Simulation summary

CrFe7 (I4/mmm); r2SCAN; saturation magnetisation μ_0M_s 1.83 T; Fermi-level spin polarization -9 %
AcBi3S6 (P21/m), bismuth self-interstitial (Bi(i)), at the allowed chemical potentials that minimize its formation energy; r2SCAN+rVV10 with HSE06 band edges; defect formation energy at the valence band maximum (q = +3) -2.82 eV
CrVI6 (C2/c); r2SCAN + SOC; magnetic polarization J (spin only) 0.21 T
amorphous SrTiO3, hydrogen dopant on an oxygen site (H(O)), site-averaged, EF at the VBM, chemical potentials referenced to molecular H2 and O2; r2SCAN (remark: the same calculation in HSE06 failed its lab check; a learned potential made the glass); formation energy for q = +1 1.66 eV; formation energy for q = 0 4.94 eV; formation energy for q = -1 8.51 eV
SrLa2Co3O9 (P-1); r2SCAN+U; calculated band-gap energy 0.00 eV
Cs3AuGe4(0 0 1) (Pmmn), film 12.2 angstroms in thickness; SevenNet-0 (machine-learned potential); γ_surf 0.23 J/m²
Sr4Pd5P5 (Cmcm); r2SCAN; CIE L* 67; CIELAB a* (+ red, − green) 3; b* value 4; C* (CIELAB color) 5
KVCl6 (R-3); PET-OMAD-S (machine-learned potential); bulk elastic modulus 12 GPa
SrIrIn3Ga (Pmma); r2SCAN; C_abs/V of a small sphere in water (400–700 nm) 11 μm²/μm³; C_abs/V of a small sphere in water (700–1350 nm) 4.5 μm²/μm³
TaMnPt2 (Fmmm); r2SCAN; D(E) averaged from about 0.4 eV below to about 0.4 eV above EF 0.532 states/eV per atom; spin polarization ratio near the Fermi energy -43.05 %; highest spin moment of any atom 3.575 μ_B
BaInSn (P-6m2), 119Sn Mössbauer parameters; r2SCAN; Sn isomer shift relative to CaSnO3 or SnO2 1.94 mm/s; electric quadrupole splitting at the tin nucleus 1.05 mm/s; principal component of the electric field gradient at the tin site -12.6 ×10²¹ V/m²; ηQ(Sn) 0.00
GeTeSe (P21/m), at 600 kelvin; r2SCAN+rVV10; cubic anharmonic force as a percentage of the harmonic force at classical thermal displacements 28; four-phonon share of heat-carrying phonon scattering in per cent 18; coherence contribution to lattice thermal conductivity in percent 15